Simulation summary

According to r2SCAN with HSE06 band edges, a nitrogen-for-selenium substitution (N_Se) in orthorhombic Ta2Pd3Se8 [Pbam, #55] (Wyckoff site 4g, x = 0.03, y = 0.84, z = 0, growth conditions minimizing the defect's E_form) has a ΔHf (EF = E_VBM + Eg/2) of 2.35 eV.